Computed values

According to DFT (r2SCAN), the F 1s core level of LiBF4·H2O [#52] (reference: LiF, in space group 225) has a core-level shift of 1.87 eV, an initial-state core-level shift of 1.52 eV and a final-state contribution to the core-level shift of 0.35 eV.